Calculated properties

Hf3CoAl2C (hafnium cobalt aluminum carbide) (No. 227) by DFT (r2SCAN) -> density 10.32 g/cc, decomposition energy (negative if stable) -12 meV/atom, energy of cohesion 6.21 eV/atom, density of states at the Fermi energy 0.69 per eV per atom
Pb3O2(OH)2 (No. 114) by vdW-DF-cx -> density 7.76 g/cc, decomposition energy (negative if stable) 5 meV/atom [experiment: density 7.41 g/cm³]
NiAs-type VTe (P63/mmc) by r2SCAN+rVV10 -> density 6.58 g/cc, decomposition energy (negative if stable) -61 meV/atom, energy of cohesion 4.35 eV/atom
MnO2 (manganese oxide) (No. 162) by r2SCAN+U -> density 5.32 g/cc, decomposition energy (negative if stable) 73 meV/atom [experiment: MnO2 (phase not stated): density 5026 kg/m³ (298 K)]
Na2Zn2S3 (sodium zinc sulfide) (No. 15) by r2SCAN+rVV10 -> density 3.24 g/cc, decomposition energy (negative if stable) 6 meV/atom, energy of cohesion 3.24 eV/atom
Ta2NbSnSe8 (tantalum niobium tin selenide) (No. 25) by r2SCAN+rVV10 -> density 7.059 g/cc, average nearest-neighbor distance 2.610 Å, lattice parameter a 3.539 Å, lattice constant b 12.92 Å, unit-cell parameter c 6.200 Å, ⟨d⟩ from the Sn site to its 6 NNs 2.743 Å
TbCuGe (P63mc) by DFT (r2SCAN) -> density 8.55 g/cc, decomposition energy (negative if stable) -60 meV/atom, density of states at the Fermi energy 0.22 per eV per atom
Fe23O32 (iron oxide) (No. 8) by r2SCAN+U -> density 4.96 g/cc, decomposition energy (negative if stable) 35 meV/atom
SrB2O4 (Pbcn) by DFT (r2SCAN) -> density 3.35 g/cc, decomposition energy (negative if stable) -12 meV/atom, energy of cohesion 6.54 eV/atom
ScPdF6 (scandium palladium fluoride) (No. 2) by DFT (r2SCAN) -> density 4.062 g/cc, average nearest-neighbor distance 1.964 Å, lattice parameter a 5.109 Å, unit-cell parameter c 5.512 Å, ⟨d⟩ from the Pd site to its 6 NNs 2.023 Å
Cu4MgRh3O8 (copper magnesium rhodium oxide) (No. 166) by DFT (r2SCAN) -> density 6.44 g/cc, decomposition energy (negative if stable) -1 meV/atom, energy of cohesion 4.59 eV/atom, density of states at the Fermi energy 0.35 per eV per atom
Ba2Si5N8 (Pmn21) by DFT (r2SCAN) -> density 4.63 g/cc, decomposition energy (negative if stable) -18 meV/atom, energy of cohesion 5.74 eV/atom